First-principles data

Compound	Space group	Method	Result	experimental value
ZnCa4Sr3	#123	r2SCAN	magnetic polarization J 0.018 T; P(E_F) -34 %	-
Cs2FeMoS4	Fddd	r²SCAN+rVV10	magnetic polarization J 0.099 T	-
FeMnNpU	#216	r2SCAN	magnetic polarization J 0.003 T; P(E_F) 94 %	-
PuSI	Pmmn	r²SCAN+rVV10	magnetic polarization J 0.54 T	-
Ga2MnCu3Se6	#43	r2SCAN	magnetic polarization J 0.18 T; P(E_F) 98 %	-
Ni12FeMn3	#123	r2SCAN	magnetic polarization J 1.44 T; P(E_F) -36 %	-
Ce4As3	#220	r²SCAN+rVV10	magnetic polarization J 0.42 T; P(E_F) 8 %	-
Ni4Co5	#139	r2SCAN	magnetic polarization J 1.44 T; P(E_F) -70 %	-
GdK3Br3Cl3	#146	r²SCAN+rVV10	magnetic polarization J 0.24 T	-
Np2BrF6	#12	r²SCAN+U	magnetic polarization J 0.56 T	-
RuFeY2O7	#74	r²SCAN+U	magnetic polarization J 0.18 T	-
AlFe3	#166	r2SCAN	magnetic polarization J 1.81 T; P(E_F) -34 %	AlFe3 (Fm-3m): saturation magnetisation = 1.1 T (293 K)